First-principles data

## IrPrGe2 (Immm)
DFT (r2SCAN) results
remark: 4f levels left out
convex hull distance ΔE_hull: 5 meV per atom
density of states at the Fermi energy: 0.36 per eV per atom
bare Sommerfeld coefficient: 3.36 mJ/(mol K²)
ρ: 9.88 g/cm³
E_form (SOC): -0.849 eV per atom

## Cs3K2ScF9 (P-3m1)
DFT (r2SCAN) results
convex hull distance ΔE_hull: 61 meV per atom
E_coh: 4.18 eV per atom
density of states at the Fermi energy: 0.43 per eV per atom
bare Sommerfeld coefficient: 15.3 mJ/(mol K²)
ρ: 3.71 g/cm³

## Zn3Rh2Ni (P-3m1)
DFT (r2SCAN) results
convex hull distance ΔE_hull: 0.0 meV per atom
E_coh: 3.72 eV per atom
density of states at the Fermi energy: 0.40 per eV per atom
bare Sommerfeld coefficient: 5.70 mJ/(mol K²)
ρ: 9.98 g/cm³

## Au2Pt4La3 (C2/m)
DFT (r2SCAN) results
convex hull distance ΔE_hull: 59 meV per atom
E_coh: 5.62 eV per atom
density of states at the Fermi energy: 0.44 per eV per atom
bare Sommerfeld coefficient: 9.36 mJ/(mol K²)
ρ: 12.67 g/cm³
E_form (SOC): -0.993 eV per atom

## PtY2Ca (Cmcm)
DFT (r2SCAN) results
convex hull distance ΔE_hull: 87 meV per atom
E_coh: 4.66 eV per atom
density of states at the Fermi energy: 0.91 per eV per atom
bare Sommerfeld coefficient: 8.56 mJ/(mol K²)
ρ: 5.98 g/cm³
E_form (SOC): -0.652 eV per atom

## AuAg4La5 (P4/mmm)
DFT (r2SCAN) results
convex hull distance ΔE_hull: 19 meV per atom
E_coh: 3.83 eV per atom
density of states at the Fermi energy: 0.77 per eV per atom
bare Sommerfeld coefficient: 18.1 mJ/(mol K²)
ρ: 7.96 g/cm³
E_form (SOC): -0.382 eV per atom

## GaAuAgMn (P-4m2)
DFT (r2SCAN) results
convex hull distance ΔE_hull: 81 meV per atom
E_coh: 3.22 eV per atom
density of states at the Fermi energy: 0.25 per eV per atom
bare Sommerfeld coefficient: 2.32 mJ/(mol K²)
ρ: 10.91 g/cm³
E_form (SOC): -0.144 eV per atom

## Pd2ZrSn (P63/mmc)
DFT (r2SCAN) results
convex hull distance ΔE_hull: 73 meV per atom
E_coh: 5.01 eV per atom
density of states at the Fermi energy: 0.68 per eV per atom
bare Sommerfeld coefficient: 6.40 mJ/(mol K²)
ρ: 9.46 g/cm³
E_form (SOC): -0.723 eV per atom

## Bi4Zn3AgBa2 (P-4m2)
r²SCAN+rVV10 results
convex hull distance ΔE_hull: 54 meV per atom
E_coh: 2.74 eV per atom
density of states at the Fermi energy: 0.30 per eV per atom
bare Sommerfeld coefficient: 7.1 mJ/(mol K²)
ρ: 8.30 g/cm³
E_form (SOC): -0.435 eV per atom

## Ir6NiFe2 (P42/mnm)
DFT (r2SCAN) results
convex hull distance ΔE_hull: 50 meV per atom
E_coh: 6.36 eV per atom
density of states at the Fermi energy: 0.79 per eV per atom
bare Sommerfeld coefficient: 16.83 mJ/(mol K²)
ρ: 18.19 g/cm³
E_form (SOC): -0.064 eV per atom

## Ga3AcSr (Cmcm)
DFT (r2SCAN) results
convex hull distance ΔE_hull: 4 meV per atom
E_coh: 3.42 eV per atom
density of states at the Fermi energy: 0.54 per eV per atom
bare Sommerfeld coefficient: 6.40 mJ/(mol K²)
ρ: 6.20 g/cm³
E_form (SOC): -0.653 eV per atom

## AgPt2Mg3 (Cmmm)
DFT (r2SCAN) results
convex hull distance ΔE_hull: 14 meV per atom
E_coh: 3.91 eV per atom
density of states at the Fermi energy: 0.27 per eV per atom
bare Sommerfeld coefficient: 3.84 mJ/(mol K²)
ρ: 9.71 g/cm³
E_form (SOC): -0.650 eV per atom